Calculated properties

## HoOCl [P4/nmm]
DFT-r2SCAN results
Ho-projected ⟨ωph⟩: 132 cm⁻¹
O-projected ⟨ωph⟩: 461 cm⁻¹
Cl-projected ⟨ωph⟩: 169 cm⁻¹

## C8H18Cl4Si2 [P-1]
r2SCAN+rVV10 results
Si-projected ⟨ωph⟩: 421 cm⁻¹
C-projected ⟨ωph⟩: 757 cm⁻¹
H-projected ⟨ωph⟩: 1627 cm⁻¹
Cl-projected ⟨ωph⟩: 171 cm⁻¹

## Ca₃MoO₆ [R-3]
DFT-r2SCAN results
Ca-projected ⟨ωph⟩: 235 cm⁻¹
Mo-projected ⟨ωph⟩: 258 cm⁻¹
O-projected ⟨ωph⟩: 415 cm⁻¹

## Cs2Rb3KI6 [C2/m]
r2SCAN+rVV10 results
Cs-projected ⟨ωph⟩: 56 cm⁻¹
Rb-projected ⟨ωph⟩: 67 cm⁻¹
K-projected ⟨ωph⟩: 87 cm⁻¹
I-projected ⟨ωph⟩: 53 cm⁻¹